DFT results

| formula | symmetry | functional | remark | result |
|---|---|---|---|---|
| FeCo$_2$Pt | P4/mmm, no. 123 | mBEEF | - | total magnetic moment 7.30 μB/formula unit |
| LiCo$_2$F$_6$ | P4$_2$/mnm, no. 136 | DFT (r2SCAN) | the magnetic order is undecided | total magnetic moment 7.00 μB per formula unit |
| MnCoGe | P6$_3$/mmc, no. 194 | DFT (LDA) | - | magnetic moment 2.62 μB per formula unit |
| TlHgV$_2$Br$_8$ | P1, no. 1 | r2SCAN+U+rVV10 | - | total magnetic moment per formula unit 3.0 μB |
| In$_2$Se$_3$ | Cc, no. 9 | r2SCAN+rVV10 | - | net moment per formula unit 0.00 μB |
| CuTaO$_3$ | Cmcm, no. 63 | hybrid DFT (HSE06) | - | net magnetic moment 0.00 μB/formula unit |
| Ca$_3$Cr$_2$Si$_3$O$_{12}$ | Ia-3d, no. 230 | DFT (PBEsol) | in its own antiferromagnetic order | magnetic moment 0.00 μB/formula unit |
| Mn$_4$Co$_8$GaSi$_3$ | R-3m, no. 166 | DFT (r2SCAN) | - | total spin moment per formula unit 19.07 μB |
| Cu$_2$Cr$_2$O$_7$ | Fdd2, no. 43 | r2SCAN+U | - | total magnetic moment 0.00 μB/formula unit |
| Ba2UNiO6 | Fm-3m | hybrid DFT (HSE06) | - | magnetic moment 2.0 μB/formula unit |
| B2 ZrCo | Pm-3m | LAK | - | total magnetic moment 0.95 μB/formula unit |
| RbKMoCl$_4$Br$_2$ | C2, no. 5 | HISS | another spin order may be lower | magnetic moment 2.00 μB per formula unit |
| CuSc3O6 | Ibca | DFT (r2SCAN) | - | magnetic moment 0.00 μB per formula unit |
| Er2FeGa8 | P4/mmm | DFT (r2SCAN) | 4f moments left out | net moment m per formula unit 0.00 Bohr magnetons |
| Ba2Bi2O5 | P-3 | r2SCAN+rVV10 | - | total magnetization 0.00 μB per formula unit |
| CuAlSeS | I212121 | hybrid DFT (HSE06) | - | total magnetic moment 0.00 μB/formula unit |